Computed values

Hg₃Zn₂S₅ (mercury zinc sulfide) [I4̄m2, no. 119] was studied in MS-PBEl, where its hole eff. mass (directional harmonic avg.) equals 0.174 m_0.

Cs2AgCuO4 [Amm2] was studied in r2SCAN+rVV10 (remark: doubtful), where its CBM effective mass equals 3.54 m_0.